* Ga6P3SbAs2 (space group Cm, monoclinic): r2SCAN+rVV10 cell volume V 531.6 Å³, number of formula units Z 2